Within r2SCAN+U and HSE06, CrNbO4 (I41md) is found to have a maximum longitudinal piezoelectric stress coefficient of 1.18 C m⁻², a largest longitudinal piezoelectric modulus d of 5.0 pC/N, a maximum shear piezoelectric charge constant of 12.8 pC/N, a hydrostatic charge coefficient dh (absolute value) of 0.1 pC/N, a max. longitudinal piezo voltage constant g of 13.2 mV m/N and a max. coupling kt² of 1.0 %.

GaLa3O6 (Cmc2_1) was studied in r²SCAN, where its maximum longitudinal piezoelectric stress coefficient equals 0.09 C m⁻², its largest longitudinal piezoelectric modulus d equals 1.8 pC/N, its maximum shear piezoelectric charge constant equals 4.9 pC/N, its hydrostatic charge coefficient dh (absolute value) equals 1.9 pC/N, its max. longitudinal piezo voltage constant g equals 11.6 mV m/N and its max. coupling kt² equals 0.0 %.

Within r²SCAN, AlZnAsSe (R3m) is found to have a maximum longitudinal piezoelectric stress coefficient of 0.12 C m⁻², a largest longitudinal piezoelectric modulus d of 1.0 pC/N, a maximum shear piezoelectric charge constant of 1.5 pC/N, a hydrostatic charge coefficient dh (absolute value) of 1.3 pC/N, a max. longitudinal piezo voltage constant g of 10.9 mV m/N and a max. coupling kt² of 0.1 %.

SiC (silicon carbide) (P6_3mc) was studied in r²SCAN, where its maximum longitudinal piezoelectric stress coefficient equals 0.06 C m⁻², its largest longitudinal piezoelectric modulus d equals 0.1 pC/N, its maximum shear piezoelectric charge constant equals 0.1 pC/N, its hydrostatic charge coefficient dh (absolute value) equals 0.1 pC/N, its max. longitudinal piezo voltage constant g equals 1.3 mV m/N and its max. coupling kt² equals 0.0 %.